DFT results

Crystal  Method  Slope of the stacking-fault energy [mJ/m² per at.%]  Stacking-fault energy of the pure metal [mJ/m²]  Volume added per dissolved atom [Å³]
Cu host with Y solute  r2SCAN  -4.25  51.1  16.6